amorphous Hf2Si2N2O5, O_N center, average over sites, Fermi level at the valence band maximum, referenced to the O2 and N2 molecules
functional: HSE
remark: this method failed its lab check in oxides; a learned potential made the glass; the carrier often lies away from the defect
ΔEf (charge state 0): -1.50 eV

amorphous SiO2, B on Si's site, mean over sites, Fermi level at the valence band's top, against α-rhombohedral B and Si
functional: r²SCAN
remark: the same calculation in HSE06 failed its lab check; a learned potential made the glass
ΔEf (charge state 0): 4.37 eV
ΔEf (charge state -1): 5.94 eV

amorphous Zr2Al2O7, N_i center, site average at EF = Ev, μ from the N2 molecule
functional: r²SCAN
remark: the same calculation in HSE06 failed its lab check; a learned potential made the glass
ΔEf (charge state +1): 2.08 eV
ΔEf (charge state 0): 3.52 eV
ΔEf (charge state -1): 5.20 eV
ΔEf (charge state -2): 7.73 eV
ΔEf (charge state -3): 9.74 eV

fluorite-type BaF2, V_F[0] center, neutral charge state, unpaired electrons: 1
functional: CCSD(T) embedded in RPA+
remark: not checked against measurements
formation energy relative to ½ F2(g): 6.89 eV

amorphous Nb2O5, Cl_O center, average over sites, Fermi level at the valence band maximum, referenced to the Cl2 and O2 molecules
functional: HSE
remark: this method failed its lab check; a learned potential made the glass
ΔEf (charge state +1): -0.89 eV
ΔEf (charge state 0): 2.84 eV
ΔEf (charge state -1): 6.64 eV

rutile GeO2, V_O[0] center, neutral charge state
functional: RPA+ on HSE06's orbitals
remark: this method missed its lab check
formation energy relative to ½ O2(g): 5.33 eV